Computed values

Within r2SCAN, Sc6MnGa2 (P-62m) is found to have a bulk modulus of 70 GPa.

Within r2SCAN+rVV10, ordered FeSe0.5S0.5 (P4mm) is found to have a bulk modulus of 31 GPa.